Simulation summary

DFT-r2SCAN predicts that Sc2Ni2Pd2ZnCd (P-4m2) has a volume of the unit cell of 123.7 Å³, a number of atoms in the cell of 8 and a volume per atom of 15.47 Å³. DFT-r2SCAN predicts that rhombohedral Ba2MnTiO6 (barium manganese titanium oxide) (#166) has a volume of the unit cell (hexagonal axes, Z = 6) of 778.2 Å³ and a volume per atom of 12.97 Å³. MACE-MPA-0 (machine-learned potential) predicts that Ti2Pt3 (Cmcm) has a volume of the unit cell (20 atoms) of 316.6 Å³. DFT-r2SCAN gives orthorhombic KRh2B2 (potassium rhodium boride) (#70) a volume of the unit cell of 600.8 Å³ and a number of formula units Z of 8. r2SCAN+D4 gives orthorhombic perovskite NaOsO3 a volume of the unit cell of 214.8 Å³, a number of atoms in the cell of 20 and a volume per atom of 10.74 Å³. vdW-DF-cx gives orthorhombic intermetallic BaPdBi2 (#63) a volume of the unit cell (16 atoms) of 483.1 Å³. DFT-HSE06 gives orthorhombic intermetallic Hf2NbAl (#63) a volume of the unit cell (16 atoms) of 310.9 Å³ and a volume per atom of 19.43 Å³. DFT-r2SCAN gives cubic intermetallic LiNiSn (#216) a volume of the unit cell of 206.3 Å³ and a number of formula units Z of 4. DFT-r2SCAN gives triclinic Na2HgF6 (sodium mercury fluoride) (#2) a volume of the unit cell (18 atoms) of 261.0 Å³. DFT-r2SCAN predicts that tetragonal intermetallic Cs3LiGa8 (#119) has a volume of the unit cell of 651.6 Å³ and a number of atoms in the cell of 24. DFT-r2SCAN gives LaPt3Al2 (P6/mmm) a volume of the unit cell (6 atoms) of 108.9 Å³. DFT-PBEsol gives cubic AlSb (aluminum antimonide) (#216) a volume of the unit cell of 232.9 Å³ and a number of atoms in the cell of 8. PBE0 gives tetragonal Zn2GeTe4 (#121) a volume of the unit cell (Z = 2) of 436.5 Å³. MACE-MPA-0 (machine-learned potential) predicts that rhombohedral TiAlO3 (titanium aluminum oxide) (#161) has a volume of the unit cell (hexagonal axes) of 288.6 Å³ and a number of atoms in the cell of 30. DFT-r2SCAN gives breithauptite (NiSb) a volume of the unit cell of 68.56 Å³ and a number of atoms in the cell of 4. DFT-PBEsol gives VCr2Co6Al3 (Immm) a volume of the unit cell of 271.4 Å³ and a number of atoms in the cell of 24.